GeSb4STe6 (P-3m1), Ti substituting for Sb (next to 6 Te), 1 in 16 by revM06 (remark: doubtful: the moment doesn't fit the electron count, so bands are partly filled on this k-mesh) => calculated widest gap near the Fermi level 0.351 eV, calculated gap between filled and empty levels 0.000 eV, net spin moment of the cell 0.500 μB, largest spin moment on one atom 0.582 μB
chalcopyrite silver aluminum sulfide (I-42d) by HLE17 => calculated widest gap near the Fermi level 3.160 eV, calculated gap between filled and empty levels 3.160 eV [experiment: band gap 3.13 eV (chalcopyrite)]
BaV<sub>3</sub>O<sub>8</sub> (P2<sub>1</sub>/m) by HSE06 (remark: doubtful) => calculated widest gap near the Fermi level 2.797 eV
CaSnF<sub>6</sub> (Fm-3m) by HSE06 => calculated widest gap near the Fermi level 8.006 eV, calculated gap between filled and empty levels 8.006 eV
LiAgAl2S4 (I-42m), neutral Al-on-Ag antisite, 40-atom cell by AM05 => calculated widest gap near the Fermi level 1.578 eV, calculated gap between filled and empty levels 0.790 eV
MgIn2Se4 (Fd-3m), neutral Se interstitial, 28-atom cell by HSE06 => calculated widest gap near the Fermi level 1.023 eV, calculated gap between filled and empty levels 1.023 eV
Lu<sub>2</sub>TiSiO<sub>7</sub> (Cm) by HSE06 => calculated widest gap near the Fermi level 6.109 eV, calculated gap between filled and empty levels 6.109 eV
delafossite LaCuO<sub>2</sub> (R-3m), point defect Cd<sub>Cu</sub>, 12.5% Cd by r2SCAN+D4 => calculated widest gap near the Fermi level 1.575 eV, calculated gap between filled and empty levels 0.283 eV
hexagonal YGaO<sub>3</sub> (P6<sub>3</sub>cm), point defect Ti<sub>Ga</sub>, 1 in 6 by r2SCAN => calculated widest gap near the Fermi level 3.552 eV, calculated gap between filled and empty levels 0.000 eV
rhombohedral indium monoselenide, point defect Fe<sub>Se</sub> (site 1 of 2), 1 in 14 by rVV10 (remark: doubtful: the moment doesn't fit the electron count, so bands are partly filled on this k-mesh) => calculated widest gap near the Fermi level 0.333 eV, calculated gap between filled and empty levels 0.000 eV [experiment: undoped InSe (γ, R3m): band gap 1.25 eV (single crystal, 298 K, PL peak energy, exfoliated multilayer flake about 20 nm thick, photoluminescence)]
Cs2CaCd2Te4 (C2/m), neutral Te vacancy (3-fold site), 36-atom cell by PBEsol (remark: doubtful: it relaxed to a cell whose proportions differ from the given one's by over 8%) => calculated widest gap near the Fermi level 1.197 eV, calculated gap between filled and empty levels 1.197 eV
In<sub>2</sub>AlAs<sub>3</sub> (C2), point defect Hg<sub>In</sub> (site 3 of 3), 8.33% Hg by HSE06 => calculated widest gap near the Fermi level 0.912 eV, calculated gap between filled and empty levels 0.000 eV
Sc2CF2, neutral C vacancy in a sheet, 35-atom cell by HSE06 => calculated widest gap near the Fermi level 1.518 eV, calculated gap between filled and empty levels 0.000 eV
stannite-type Cu<sub>2</sub>ZnSiTe<sub>4</sub>, point defect Hg<sub>Zn</sub>, 1 in 4 by r2SCAN => calculated widest gap near the Fermi level 0.358 eV, calculated gap between filled and empty levels 0.358 eV [experiment: undoped Cu2ZnSiTe4 (tetragonal, I-42m): band gap 1.47 eV]
Mg<sub>3</sub>Cd<sub>2</sub>ZnSe<sub>6</sub> (P3m1) by HSE06 => calculated widest gap near the Fermi level 2.174 eV, calculated gap between filled and empty levels 2.174 eV
ZnMoO4 (P2/c), Ge substituting for O (2-fold site), 6.25% Ge by r2SCAN+D3(BJ) (remark: doubtful) => calculated widest gap near the Fermi level 0.891 eV [experiment: undoped ZnMoO4 (wolframite, P2/c): band gap 3.22 eV]
HfZr<sub>2</sub>SnSe<sub>8</sub> (P-3m1), vanadium atom occupying a Hf lattice site, 1 in 4 by DSH (remark: doubtful) => calculated widest gap near the Fermi level 0.701 eV, calculated gap between filled and empty levels 0.701 eV, net spin moment of the cell 1 μB
Ca<sub>4</sub>LuB<sub>3</sub>O<sub>10</sub> (Cm) by r2SCAN+D3(BJ)-ATM => calculated widest gap near the Fermi level 5.170 eV, calculated gap between filled and empty levels 5.170 eV
cryolite (sodium hexafluoroaluminate), point defect In<sub>Al</sub>, 1 in 4 by HSE06 => calculated widest gap near the Fermi level 8.281 eV, calculated gap between filled and empty levels 8.281 eV
ordered CuIn<sub>0.5</sub>Al<sub>0.5</sub>S<sub>1.5</sub>Se<sub>0.5</sub> (P1), point defect Hg<sub>Cu</sub> (site 1 of 2), 1 in 8 by PBEsol => calculated widest gap near the Fermi level 0.398 eV, calculated gap between filled and empty levels 0.000 eV
molybdenum dichloride dioxide, point defect F<sub>O</sub> (site 2 of 2) in a sheet, 1 in 8 by HSE06 => calculated widest gap near the Fermi level 1.609 eV, calculated gap between filled and empty levels 1.609 eV, net spin moment of the cell 1 μB
Ba2CaMoO6 (C2/m) by r2SCAN+D3(BJ)-ATM => calculated widest gap near the Fermi level 2.588 eV, calculated gap between filled and empty levels 2.588 eV
Cs<sub>2</sub>GeAs<sub>2</sub> (Ibam) by OFR2 => calculated widest gap near the Fermi level 1.039 eV, calculated gap between filled and empty levels 1.039 eV
strontium orthogermanate (Ama2), point defect Ba<sub>Sr</sub> (15-fold site), 1 in 8 by B3LYP => calculated widest gap near the Fermi level 5.264 eV, calculated gap between filled and empty levels 5.264 eV